Calculated properties

Calculations on phosphorus replacing nitrogen (P$_{\mathrm{N}}$) in cubic AlN (F-43m, no. 216) (growth conditions most conducive to defect formation) with r²SCAN with HSE06 band edges (remark: further charges may be stable) yield a defect formation energy ΔH$_D$,q (q = +1, E$_F$ = E$_V$) of 1.50 eV and a defect formation energy ΔH$_D$,q (q = 0, E$_F$ = E$_V$) of 2.76 eV. With r2SCAN, we obtain for a (101)-oriented surface of V$_{20}$FeSi$_4$C$_7$ (Cmm2, no. 35) a surface formation energy of 2.80 J/m^2. With r2SCAN, we obtain for Ca$_4$Au$_3$Ge (I4/mmm, no. 139) a colour parameter L* of 86, a colour parameter a* of -2, a colour coordinate b* of 23 and a C*$_{ab}$ of 23. Calculations on Pd2GaAl2 (C2/m) with r²SCAN+rVV10 yield an average DOS within approximately ±0.4 eV of the Fermi level of 0.225 states/eV per atom.